CoO2 (space group #12) was studied in r²SCAN+U+rVV10, where its elastic constant (C46) equals 4.1 GPa. Within r²SCAN+rVV10 with HSE06 band edges, a N_{Te} center in SrLaSbTe (space group #160) (in the growth that favours it most) is found to have a formation energy with Fermi level in mid gap of 1.46 eV. Electron transport in GeP3 (space group #166) was studied in HSE06 + spin-orbit coupling, where its Seebeck coefficient at 300 K (doping 1e+18 per cm³) equals 2 μV/K, its Seebeck coefficient at 300 K (doping 1e+19 per cm³) equals 2 μV/K, its Seebeck coefficient at 300 K (doping 1e+20 per cm³) equals 3 μV/K and its Seebeck coefficient at 300 K (doping 1e+21 per cm³) equals 3 μV/K. KPbTlBr6 (space group P312) was studied in SevenNet-l3i5+D3(BJ) (machine-learned potential), where its volume equals 36.5 Å³/atom. YAgSe2 (space group #12) was studied in HSE06, where its calculated band gap equals 2.66 eV. La5GeSe4 (space group #87) was studied in r²SCAN+rVV10, where its elastic constant (C11) equals 156 GPa, its elastic constant (C12) equals 39.0 GPa, its elastic constant (C13) equals 19.6 GPa, its elastic constant (C33) equals 178 GPa, its elastic constant (C44) equals 23.7 GPa and its elastic constant (C66) equals 42.3 GPa. YMgZn (space group #62) was studied in r2SCAN, where its unscreened plasma energy of free electrons equals 3.47 eV, its least unscreened plasma energy over polarisations equals 3.41 eV, its lowest plasmon equals 12.49 eV, its sunlight absorbed by an opaque piece equals 43 %, its daylight through a 10 nm film equals 28 % and its width of hyperbolic range equals 0.00 eV. YbRh2Si2 (space group #139) was studied in r2SCAN (remark: metallic, and in good metals electrons carry most of the heat), where its bulk over shear modulus equals 1.64, its longitudinal sound speed equals 5.48 km/s, its transverse sound speed equals 3.18 km/s, its mean sound speed equals 3.53 km/s, its Debye temperature equals 415 K and its minimum lattice thermal conductivity equals 1.0 W/(m K). Within PBEsol+SOC, MnN2Se2 (space group #12) (spins parallel) is found to have a net magnetic moment of 0.54 μB/atom. CaSnSe2 (space group #166) was studied in LDA (remark: doubtful: it includes the strain energy of another functional's geometry), where its formation energy equals -1.19 eV/atom. TaNbSe (space group #129) was studied in r²SCAN+rVV10, where its field gradient Vzz (Ta) equals 15.2 ×10²¹ V/m², its field gradient's asymmetry (Ta) equals 0.00, its quadrupole coupling size (Ta) equals 1165 MHz, its highest NQR line (Ta) equals 250 MHz, its field gradient Vzz (Nb) equals 0.61 ×10²¹ V/m² and its field gradient's asymmetry (Nb) equals 0.00. Within r²SCAN+rVV10, AgTaBr6 (space group #12) is found to have an electron mass within layers of 0.86 m_e, an electron density of states mass of 1.4 m_e, an effective density of conduction states at 300 K of 4.2e+19 per cm³, a distance to the next conduction band of 0.30 eV, a hole mass of 1.1 m_e and a hole mass within layers of 0.96 m_e. Within r2SCAN, a TiPt2(015) slab (space group #71) is found to have a surface energy of 2.10 J/m2. A V_{O}^0 center in β-AgGaO2 (O-rich) was studied in HSE06, where its formation energy equals 3.07 eV. Within LDA, a PtBiSb(001) slab (space group #198) (6.6 Å film) is found to have a work function of 4.57 eV. Rb2Nb6VCl18 (space group #148) was studied in HSE06, where its electronic permittivity equals 4.44, its refractive index equals 2.11, its birefringence equals 0.004, its reflectance below the gap equals 0.127 and its electronic polarisability equals 80.1 Å³ per formula unit. Within MACE-MPA-0 (machine-learned potential), CoNiCu2 (space group #119) is found to have a lowest optical phonon at the zone centre (negative if imaginary) of 158.5 cm⁻¹. garnet-type Mn3Fe2Ge3O12 was studied in HSE06, where its calculated band gap equals 3.25 eV. Within r²SCAN+U+rVV10, V2ICl5 (space group #1) is found to have a mean Bader basin volume (V) of 9.5 Å³, a mean Bader basin volume (I) of 42.9 Å³ and a mean Bader basin volume (Cl) of 29.9 Å³. Within r2SCAN, BaPr2ZnO5 (space group I4/mcm) is found to have a rms displacement along one axis at 0 K (Ba) of 0.038 Å, a rms displacement along one axis at 0 K (Pr) of 0.031 Å, a rms displacement along one axis at 0 K (Zn) of 0.039 Å and a rms displacement along one axis at 0 K (O) of 0.062 Å. CsIF6 (space group #148) was studied in r2SCAN, where its formation energy equals -2.04 eV/atom. Within r2SCAN, LiPd2Al4 (space group #166) is found to have a unscreened plasma energy of free electrons of 7.76 eV, a least unscreened plasma energy over polarisations of 7.49 eV, a lowest plasmon of 2.39 eV, a width of clear window above plasmon of 0.00 eV, a plasmonic quality −ε1/ε2 at 633 nm of 3.5 and a sunlight absorbed by an opaque piece of 25 %. Fe4Ta2O9 (space group Cc) was studied in r²SCAN+U, where its hole mass (at 17° from the normal to the bc plane) equals 18 m_e, its hole mass (at 17° from c) equals 25 m_e and its hole mass (along b) equals 32 m_e. Within r2SCAN, Sc2Rh5BeB2 (space group #127) is found to have an interband ε2 (0.5 eV) of 34, an interband ε2 (0.75 eV) of 18, an interband ε2 (1 eV) of 24, an interband ε2 (1.25 eV) of 23, an interband ε2 (1.5 eV) of 21 and an interband ε2 (2 eV) of 19.